Task: estimate the BSE on r²SCAN result for CdH2IN (Pnma, #62).
Answer: N K-edge linear dichroism 5.80 Mb and BSE core-exciton binding energy of the first N K-edge peak 0.3 eV

Task: estimate the BSE on r²SCAN result for Ca2ZnAsN (P21/m).
Answer: N K-edge linear dichroism 2.29 Mb and BSE core-exciton binding energy of the first N K-edge peak -0.7 eV

Q: What does BSE on r²SCAN give for LTON (I212121, #24)?
A: The N K-edge linear dichroism is 2.16 Mb and the BSE core-exciton binding energy of the first N K-edge peak is -0.3 eV.